formula	space group	functional	result
Co<sub>2</sub>PdNi	P-6m2	r2SCAN	volume of the conventional unit cell 47.63 Å³; number of formula units Z 1; volume per atom 11.91 Å³
PtCuSn<sub>2</sub>	P-3m1	PET-OMAD-S (machine-learned potential)	cell volume V 76.96 Å³; number of atoms in the cell 4
Gd<sub>4</sub>Te<sub>7</sub>	P-4m2	r2SCAN	volume of the unit cell (11 atoms) 342.1 Å³
LaPdIn<sub>2</sub>	Cmcm	SOGGA	volume of the conventional unit cell (16 atoms) 363.9 Å³
NiAs-type SnCu	P6<sub>3</sub>/mmc	LDA	volume of the conventional unit cell 71.03 Å³; number of atoms in the cell 4
FrTlCl<sub>3</sub>	Fm-3m	r2SCAN	conventional cell volume 1409 Å³; number of formula units Z 8
CsCdF₃	#221	LDA	unit-cell volume 83.82 Å³; number of formula units Z 1
dicobalt silicide (Co<sub>2</sub>Si)	Fm-3m	PET-OMat-S (machine-learned potential)	unit cell volume (Z = 4) 147.0 Å³; volume per atom 12.25 Å³
C6H2Cl2O4	P21/c	PET-OMat-S+D3(BJ) (machine-learned potential)	unit cell volume (Z = 2) 344.2 Å³
MgGe2Se5	I4/mmm	r2SCAN+rVV10	unit cell volume 343.8 Å³; number of atoms in the cell 16; volume per atom 21.49 Å³
HgCd4Te5	R3m	r2SCAN	cell volume (hexagonal axes, 30 atoms) 1057 Å³
Nb2Ni3	C2/m	r2SCAN+rVV10	unit cell volume (10 atoms) 133.0 Å³